Simulation summary

With DFT-r2SCAN, we obtain for FeB-type YNi (space group Pnma, orthorhombic) a phonon free energy Fph(50 K) of 23 meV atom⁻¹, a phonon free energy Fph(100 K) of 18 meV atom⁻¹, a phonon free energy Fph(200 K) of -5 meV atom⁻¹, a phonon free energy Fph(298 K) of -40 meV atom⁻¹, a phonon free energy Fph(600 K) of -191 meV atom⁻¹ and a phonon free energy Fph(1000 K) of -451 meV atom⁻¹. Calculations on Y2GeAs2 (space group P3m1, trigonal) with DFT-r2SCAN yield a K0 of 73 GPa.